First-principles data

Crystal & Space group & Functional & Result \\
\hline
LaGaN & Cmcm & r²SCAN & ε″ (interband, 0.5 eV) 19; ε″ (interband, 0.75 eV) 6.8; ε″ (interband, 1 eV) 8.4; ε″ (interband, 1.25 eV) 9.5; ε″ (interband, 1.5 eV) 5.6; ε″ (interband, 2 eV) 7.7 \\
Pu$_{2}$C$_{3}$ & I$\bar{4}$3d & r²SCAN & ε″ (interband, 0.5 eV) 50; ε″ (interband, 0.75 eV) 46; ε″ (interband, 1 eV) 29; ε″ (interband, 1.25 eV) 23; ε″ (interband, 1.5 eV) 19; ε″ (interband, 2 eV) 15 \\
PrCuPb & P6$_{3}$/mmc & r²SCAN & ε″ (interband, 0.5 eV) 14; ε″ (interband, 0.75 eV) 18; ε″ (interband, 1 eV) 48; ε″ (interband, 1.25 eV) 29; ε″ (interband, 1.5 eV) 27; ε″ (interband, 2 eV) 14 \\
Ba$_{2}$NiCuIn$_{6}$ & R$\bar{3}$m & r²SCAN & ε″ (interband, 3 eV) 11; ε″ (interband, 5 eV) 4.4 \\
LaBi$_{3}$ & Cmcm & r²SCAN+rVV10 & ε″ (interband, 3 eV) 12; ε″ (interband, 5 eV) 6.1 \\
Pd12Ag3Al & P4/mmm & r²SCAN & ε″ (interband, 0.5 eV) 77; ε″ (interband, 0.75 eV) 41; ε″ (interband, 1 eV) 31; ε″ (interband, 1.25 eV) 25; ε″ (interband, 1.5 eV) 22; ε″ (interband, 2 eV) 16 \\
La$_{2}$RhCu$_{3}$Ge$_{4}$ & P$\bar{4}$m2 & r²SCAN & ε″ (interband, 3 eV) 9.6; ε″ (interband, 5 eV) 8.3 \\
Ca$_{2}$MoNi$_{3}$P$_{4}$ & P$\bar{4}$m2 & r²SCAN & ε″ (interband, 0.5 eV) 34; ε″ (interband, 0.75 eV) 23; ε″ (interband, 1 eV) 26; ε″ (interband, 1.25 eV) 17; ε″ (interband, 1.5 eV) 17; ε″ (interband, 2 eV) 19 \\
Ba$_{3}$Au$_{8}$ & Immm & r²SCAN & ε″ (interband, 3 eV) 6.7; ε″ (interband, 5 eV) 6.0 \\
AgSe$_{2}$ & Pnnm & r²SCAN & ε″ (interband, 3 eV) 4.8; ε″ (interband, 5 eV) 6.2 \\
Sr$_{2}$Ag$_{3}$AuSb$_{4}$ & P$\bar{4}$m2 & r²SCAN+rVV10 & ε″ (interband, 0.5 eV) 35; ε″ (interband, 0.75 eV) 19; ε″ (interband, 1 eV) 8.2; ε″ (interband, 1.25 eV) 5.8; ε″ (interband, 1.5 eV) 5.7; ε″ (interband, 2 eV) 11 \\
ScNi$_{4}$Ga$_{2}$ & Fmmm & r²SCAN & ε″ (interband, 3 eV) 14; ε″ (interband, 5 eV) 7.4 \\
Ba$_{2}$MgAu & P4/mmm & r²SCAN & ε″ (interband, 3 eV) 4.7; ε″ (interband, 5 eV) 2.9 \\
SrScGe & P4/nmm & r²SCAN & ε″ (interband, 3 eV) 11; ε″ (interband, 5 eV) 5.3 \\
La$_{12}$SnSi$_{6}$ & Im$\bar{3}$ & r²SCAN & ε″ (interband, 3 eV) 11; ε″ (interband, 5 eV) 6.5 \\
YAgAl$_{2}$ & Cmcm & r²SCAN & ε″ (interband, 0.5 eV) 16; ε″ (interband, 0.75 eV) 35; ε″ (interband, 1 eV) 33; ε″ (interband, 1.25 eV) 24; ε″ (interband, 1.5 eV) 23; ε″ (interband, 2 eV) 26 \\